Ru4CoIr4 [Imm2] was studied in PBEsol, where its unit-cell volume (Z = 2) equals 239.8 Å³.